| Compound | Space group | System | Functional | Remark | Result |
|---|---|---|---|---|---|
| hexagonal C6H6N9Na3O3 | P-62c, no. 190 | - | r²SCAN+rVV10 | - | E_f -0.5 eV/atom |
| wolframite-type MgMoO4 | - | - | DFT-PBEsol | doubtful | orientationally averaged effective hole mass (harmonic average) 2.919 mₑ |
| Cmc21 Ge2ON2(110) on Fd-3m ZnAl2O4(111) | - | - | r²SCAN+rVV10 with HSE06 band edges | - | valence band offset ΔE_v (positive if lower in ZnAl2O4) 0.40 eV; conduction band offset ΔE_c (positive if lower in ZnAl2O4) -1.18 eV |
| wurtzite AlN | P63mc | B on Al's site next to Zr on Al's site | hybrid DFT (HSE06) | shallow levels aren't counted | maximum stable charge 2 e |
| CaScAlSiO6 | C2 | holes | HSE06 with spin–orbit coupling | The holes are so heavy that they may hop rather than move in bands, which the calculation assumes | absolute Seebeck coefficient S(T = 300 K) at doping level N = 1e+18 cm⁻³ 754 uV/K; absolute Seebeck coefficient S(T = 300 K) at doping level N = 1e+19 cm⁻³ 556 uV/K; absolute Seebeck coefficient S(T = 300 K) at doping level N = 1e+20 cm⁻³ 358 uV/K; absolute Seebeck coefficient S(T = 300 K) at doping level N = 1e+21 cm⁻³ 165 uV/K |
| Y2AuZn | P4/mmm | - | DFT (r2SCAN) | - | closest Y–Au contact distance 3.09 angstrom; closest Y–Zn contact distance 3.09 angstrom |
| monoclinic Li2Fe2NpO6 | C2/m, no. 12 | - | r²SCAN+U | - | computed minimum direct band gap 1.29 eV; computed band gap with SOC 1.16 eV |
| monoclinic Ag3InGa9 | C2/m, no. 12 | - | DFT (r2SCAN) | - | 4s orbital population per Ga atom (occupied states) 1.3; DOS-weighted average of E − E_F over occupied Ga 4s states -5.63 eV; 4p orbital population per Ga atom (occupied states) 2.0; DOS-weighted average of E − E_F over occupied Ga 4p states -3.97 eV |